Computed values

According to r2SCAN+rVV10, BaAgF4 (space group I4/mcm) has a cell volume (Z = 4) of 415.9 Å³ and a volume per atom of 17.33 Å³.
According to r2SCAN+SOC, Ca2PtH4 (space group I4/mmm) has a unit cell volume (14 atoms) of 170.2 Å³.
At the HISS level, ZrTa2WC4 (space group C2/m) shows a cell volume of 177.2 Å³ and a number of formula units Z of 2.
At the r2SCAN meta-GGA level, In2HfO5 (space group P-1) shows a unit cell volume of 396.5 Å³ and a number of atoms in the cell of 32.